Computed values

* V-Fe-Ru-Ga compound VFeRuGa (F$\bar{4}$3m): DFT-r2SCAN L* (CIELAB colour) 84, colour parameter a* 1, b* -2, colour coordinate C* (CIELAB) 2
* Zr-Ag compound ZrAg$_2$ (P6/mmm): DFT-r2SCAN L* (CIELAB colour) 84, colour parameter a* -1, b* 2, colour coordinate C* (CIELAB) 2